1. C<sub>4</sub>H<sub>5</sub>N<sub>3</sub>BrCl (space group P-1, no. 2): r2SCAN+rVV10 H–N nearest-neighbor distance 1.01 angstrom, C–H nearest-neighbor distance 1.08 angstrom, C–N nearest-neighbor distance 1.32 angstrom, shortest C–C distance 1.37 angstrom, C–Br nearest-neighbor distance 1.88 angstrom, H–Cl nearest-neighbor distance 1.95 angstrom
2. beta-U<sub>2</sub>Na<sub>2</sub>O<sub>7</sub>: r²SCAN U–O nearest-neighbor distance 1.84 angstrom, Na–O nearest-neighbor distance 2.33 angstrom
3. Ca2Zn2Ge3 (space group Cmcm): r²SCAN shortest Ge–Ge distance 2.48 angstrom, Zn–Ge nearest-neighbor distance 2.52 angstrom, Ca–Ge nearest-neighbor distance 3.08 angstrom
4. Rh<sub>4</sub>Ni<sub>2</sub>Y<sub>3</sub> (space group P-1, no. 2): r²SCAN Ni–Rh nearest-neighbor distance 2.54 angstrom, shortest Ni–Ni distance 2.55 angstrom, Y–Rh nearest-neighbor distance 2.94 angstrom
5. Cr<sub>2</sub>AlKO<sub>8</sub> (space group P-3m1, no. 164): r²SCAN Cr–O nearest-neighbor distance 1.60 angstrom, Al–O nearest-neighbor distance 1.88 angstrom, K–O nearest-neighbor distance 2.87 angstrom
6. NH<sub>4</sub>CrF<sub>4</sub> (space group P4<sub>2</sub>/mbc, no. 135): r2SCAN+U+rVV10 N–H nearest-neighbor distance 1.03 angstrom, Cr–F nearest-neighbor distance 1.89 angstrom
7. Cs2IBr8 (space group P-1): r2SCAN+rVV10 shortest Br–Br distance 2.61 angstrom, I–Br nearest-neighbor distance 2.69 angstrom, Cs–Br nearest-neighbor distance 3.56 angstrom
8. Ag2CdSiSe3S (space group Cm): r2SCAN+rVV10 Si–S nearest-neighbor distance 2.14 angstrom, Si–Se nearest-neighbor distance 2.28 angstrom, Ag–S nearest-neighbor distance 2.49 angstrom, Cd–S nearest-neighbor distance 2.60 angstrom
9. AlZn<sub>4</sub> (space group I4/m, no. 87): r²SCAN shortest Zn–Zn distance 2.74 angstrom, Zn–Al nearest-neighbor distance 2.76 angstrom
10. Zn<sub>7</sub>Ca<sub>2</sub>F<sub>18</sub> (space group P-1, no. 2): r²SCAN Zn–F nearest-neighbor distance 1.93 angstrom, Ca–F nearest-neighbor distance 2.31 angstrom
11. Au<sub>5</sub>Rh<sub>3</sub>Ba<sub>16</sub> (space group Cm, no. 8): r²SCAN Ba–Rh nearest-neighbor distance 3.03 angstrom, Ba–Au nearest-neighbor distance 3.22 angstrom
12. C<sub>17</sub>H<sub>9</sub>Cl<sub>2</sub>NO<sub>3</sub>Zn (space group P-1, no. 2): r2SCAN+rVV10 H–C nearest-neighbor distance 1.08 angstrom, C–O nearest-neighbor distance 1.25 angstrom, N–C nearest-neighbor distance 1.34 angstrom, shortest C–C distance 1.36 angstrom, N–Zn nearest-neighbor distance 2.11 angstrom, Zn–Cl nearest-neighbor distance 2.23 angstrom
13. TcRb<sub>2</sub>I<sub>2</sub>Cl<sub>4</sub> (space group I4/mmm, no. 139): r2SCAN+rVV10 Tc–Cl nearest-neighbor distance 2.36 angstrom, Tc–I nearest-neighbor distance 2.74 angstrom, Rb–Cl nearest-neighbor distance 3.67 angstrom
14. AuNi<sub>4</sub>N (space group C2/c, no. 15): r²SCAN Ni–N nearest-neighbor distance 1.84 angstrom, Ni–Au nearest-neighbor distance 2.57 angstrom
15. Ti<sub>3</sub>U<sub>2</sub>Si<sub>4</sub> (space group P2<sub>1</sub>/c, no. 14): r²SCAN shortest Si–Si distance 2.48 angstrom, Ti–Si nearest-neighbor distance 2.59 angstrom, U–Si nearest-neighbor distance 2.84 angstrom
16. PtRhMg<sub>4</sub> (space group C2/m, no. 12): r²SCAN Mg–Rh nearest-neighbor distance 2.67 angstrom, Mg–Pt nearest-neighbor distance 2.69 angstrom
17. Ag<sub>2</sub>Pt<sub>5</sub>Pd (space group I4/mmm, no. 139): r²SCAN shortest Ag–Ag distance 2.77 angstrom, Pd–Pt nearest-neighbor distance 2.77 angstrom, shortest Pt–Pt distance 2.77 angstrom
18. Bi3InTe6 (space group Cmc21): r2SCAN+rVV10 In–Te nearest-neighbor distance 2.76 angstrom, Bi–Te nearest-neighbor distance 3.13 angstrom
19. Au<sub>8</sub>PdCa<sub>3</sub> (space group R3m, no. 160): r²SCAN shortest Au–Au distance 2.76 angstrom, Ca–Au nearest-neighbor distance 3.07 angstrom, Pd–Au nearest-neighbor distance 3.07 angstrom
20. Pa2BeB10 (space group Pbam): r²SCAN shortest B–B distance 1.62 angstrom, Be–B nearest-neighbor distance 2.02 angstrom, Pa–B nearest-neighbor distance 2.78 angstrom
21. C<sub>18</sub>H<sub>28</sub>N<sub>2</sub>O<sub>2</sub> (space group P-1, no. 2): r2SCAN+rVV10 H–O nearest-neighbor distance 1.00 angstrom, C–H nearest-neighbor distance 1.09 angstrom, C–O nearest-neighbor distance 1.36 angstrom, shortest C–C distance 1.39 angstrom, C–N nearest-neighbor distance 1.47 angstrom
22. Ta<sub>2</sub>Zr<sub>4</sub>C<sub>5</sub> (space group C2/m, no. 12): r²SCAN Ta–C nearest-neighbor distance 2.15 angstrom, Zr–C nearest-neighbor distance 2.27 angstrom
23. ZnAg<sub>3</sub>Y<sub>4</sub> (space group P4/mmm, no. 123): r²SCAN Y–Zn nearest-neighbor distance 3.09 angstrom, Y–Ag nearest-neighbor distance 3.14 angstrom
24. N<sub>2</sub>H<sub>8</sub>ZnF<sub>4</sub> (space group P2<sub>1</sub>/c, no. 14): r2SCAN+rVV10 N–H nearest-neighbor distance 1.03 angstrom, H–F nearest-neighbor distance 1.73 angstrom, Zn–F nearest-neighbor distance 2.02 angstrom
25. Bi<sub>2</sub>Rh (space group Pnnm, no. 58): r2SCAN+rVV10 Rh–Bi nearest-neighbor distance 2.72 angstrom
26. VP<sub>4</sub>O<sub>12</sub> (space group C2/c, no. 15): r2SCAN+U P–O nearest-neighbor distance 1.44 angstrom, V–O nearest-neighbor distance 1.85 angstrom
27. Pu<sub>3</sub>CdRb<sub>4</sub>S<sub>8</sub> (space group R-3m, no. 166): r2SCAN+rVV10 Pu–S nearest-neighbor distance 2.77 angstrom, Cd–S nearest-neighbor distance 2.78 angstrom, Rb–S nearest-neighbor distance 3.29 angstrom
28. Ga<sub>2</sub>Br<sub>2</sub>Cl (space group P-1, no. 2): r2SCAN+rVV10 Ga–Cl nearest-neighbor distance 2.33 angstrom, Ga–Br nearest-neighbor distance 2.39 angstrom
29. BaY2Cl8 (space group C2/c): r2SCAN+rVV10 Y–Cl nearest-neighbor distance 2.53 angstrom, Ba–Cl nearest-neighbor distance 3.03 angstrom
30. hexagonal diamond Si (space group P63/mmc): r²SCAN shortest Si–Si distance 2.35 angstrom
31. Al<sub>3</sub>PdCa (space group I4mm, no. 107): r²SCAN Pd–Al nearest-neighbor distance 2.48 angstrom, Ca–Al nearest-neighbor distance 3.19 angstrom